DFT results

compound	space group	method	logarithmic derivative of the magnetic moment with respect to volume	bulk modulus [GPa]
EuRh₃C	No. 221	r²SCAN	0.07	192
EuBe₁₃	No. 226	r²SCAN	0.07	102